Computed values

Within HSE06, the Y 3d5/2 core level of orthorhombic LaY7O12 (I2_12_12_1) is found to have an electron binding energy with the valence band edge E_v taken as zero of 153.04 eV.
The Pb 4f7/2 core level of rock-salt PbSe (Fm-3m) was studied in HSE06, where its electron binding energy with the valence band edge E_v taken as zero equals 136.01 eV.
Within r2SCAN, the Ag 3d core level of orthorhombic AgCu2PS4 (Pmn2_1) (reference: silver, in space group 225) is found to have an electron binding energy with the valence band edge E_v taken as zero of 367.97 eV, a BE shift of -0.33 eV, a core-level shift excluding final-state screening of -1.16 eV and a BE shift due to core-hole screening of 0.84 eV.
The O 1s core level of tetragonal MgSb2O6 (P4_2/mnm) (reference: IrO2, in space group 136) was studied in r2SCAN, where its electron binding energy with the valence band edge E_v taken as zero equals 528.84 eV, its BE shift equals -1.16 eV, its core-level shift excluding final-state screening equals -3.02 eV and its BE shift due to core-hole screening equals 1.86 eV.
The Zr 3d5/2 core level of HfZrO4 (P-1) was studied in HSE06, where its electron binding energy with the valence band edge E_v taken as zero equals 178.09 eV.
Within HSE06, the Hf 4f7/2 core level of monoclinic HfS3 (P2_1/m) is found to have an electron binding energy with the valence band edge E_v taken as zero of 14.69 eV.
The O 1s core level of rhombohedral Li7TaO6 (R3) was studied in HSE06, where its electron binding energy with the valence band edge E_v taken as zero equals 526.52 eV.
Within r2SCAN, the Ge 3d core level of high-temperature BaGeO3 (reference: germanium, in space group 227) is found to have an electron binding energy with the valence band edge E_v taken as zero of 28.20 eV, a BE shift of -1.16 eV, a core-level shift excluding final-state screening of -2.46 eV and a BE shift due to core-hole screening of 1.30 eV.